DFT results

* V3B2 [P4/mbm]: DFT-r2SCAN g(E_F) 0.31 per eV per atom
* LaAl7 [No. 225]: DFT-r2SCAN g(E_F) 0.63 per eV per atom
* BaMgPtZn2 [No. 44]: DFT-r2SCAN g(E_F) 0.47 per eV per atom
* YPd2Al9 [No. 141]: DFT-r2SCAN g(E_F) 0.39 per eV per atom
* Sr3SnGe3 [No. 63]: DFT-r2SCAN g(E_F) 0.36 per eV per atom
* SrPdGa4 [No. 51]: DFT-r2SCAN g(E_F) 0.28 per eV per atom
* LaAu3In4 [No. 123]: DFT-r2SCAN g(E_F) 0.42 per eV per atom
* ScHf2ZnN [No. 123]: DFT-r2SCAN g(E_F) 0.41 per eV per atom
* CoTe2I [No. 2]: r2SCAN+rVV10 g(E_F) 0.50 per eV per atom
* Ni4Pd2Pt [No. 65]: DFT-r2SCAN g(E_F) 0.86 per eV per atom
* Au2SbTe2 [P-3m1]: r2SCAN+rVV10 g(E_F) 0.55 per eV per atom
* Y2Pd3GaAl4 [No. 115]: DFT-r2SCAN g(E_F) 0.55 per eV per atom